Simulation summary

trigonal Ge5S2Se6Te2 (space group P3m1)
functional: optB88-vdW
remark: doubtful: it includes the strain energy of another functional's geometry
formation enthalpy: -0.13 eV per atom

tetragonal Au2ScAsSe4 (space group I-4)
functional: DFT-PBEsol
formation enthalpy: -0.31 eV per atom

monoclinic Sr3Rh2Bi4 (space group C2/m)
functional: r²SCAN+rVV10
formation enthalpy: -0.69 eV per atom

rhombohedral Ca3ScAl8 (space group R3m)
functional: DFT-r2SCAN
formation enthalpy: -0.38 eV per atom